Ba2LaZrO6 (C2/m), -0.8% uniaxial strain along [010] | PBEsol (remark: without LO-TO splitting) | maximum zone-center phonon frequency (no LO-TO splitting): 675 cm⁻¹
TiMo3Co8 (P3m1) | PET-OMat-S (machine-learned potential) (remark: without LO-TO splitting) | maximum zone-center phonon frequency (no LO-TO splitting): 385 cm⁻¹
ordered HgSe0.4Te0.6 (R3m), +1.5% uniaxial strain along [1-100] | PBEsol (remark: without LO-TO splitting) | maximum zone-center phonon frequency (no LO-TO splitting): 164 cm⁻¹
VWS2Te2 (P3m1) | rVV10 (remark: without LO-TO splitting) | maximum zone-center phonon frequency (no LO-TO splitting): 369 cm⁻¹